DFT results

Compound  Symmetry  Functional  Result
In6NP4As  P3m1, No. 156  GFN1-xTB (tight binding)  unit cell volume (12 atoms) 302.3 Å³; volume per atom 25.19 Å³
C30H18  C2/c  HSE06+D3  volume of the unit cell (Z = 4) 1985 Å³
Hg2SnSiP4  I-4, No. 82  r2SCANh  unit cell volume 368.6 Å³; number of atoms in the cell 16; volume per atom 23.04 Å³
NbSi5C3Ge3  P3m1, No. 156  DFT-PBE  volume of the conventional unit cell 178.5 Å³; number of formula units Z 1